Computed values

Q: What does r2SCAN give for monoclinic Y$_{4}$Co$_{2}$InGe$_{4}$ (C2/m, #12)?
A: The electronic DOS at the Fermi energy is 0.31 per eV per atom.

Q: What does r2SCAN give for tetragonal LaY$_{3}$Ag$_{4}$ (P4/mmm, #123)?
A: The electronic DOS at the Fermi energy is 0.65 per eV per atom.

Q: What does r2SCAN give for hexagonal Ta$_{2}$Be$_{3}$Al (P6$_{3}$/mmc, #194)?
A: The electronic DOS at the Fermi energy is 0.53 per eV per atom.

Task: estimate the r2SCAN result for SrZr2F11 (Ibam).
Answer: electronic DOS at the Fermi energy 0.73 per eV per atom

Task: estimate the r2SCAN+rVV10 result for monoclinic Cs$_{2}$YPaSe$_{4}$ (P2/m, #10).
Answer: electronic DOS at the Fermi energy 0.50 per eV per atom

Task: estimate the r2SCAN result for orthorhombic LuPd$_{2}$Ge (Pnma, #62).
Answer: electronic DOS at the Fermi energy 0.28 per eV per atom

Task: estimate the r2SCAN result for tetragonal CrNi$_{9}$Sb$_{2}$ (P4/mmm, #123).
Answer: electronic DOS at the Fermi energy 0.72 per eV per atom

Q: What does r2SCAN give for monoclinic Co$_{2}$Ir (C2/m, #12)?
A: The electronic DOS at the Fermi energy is 0.83 per eV per atom.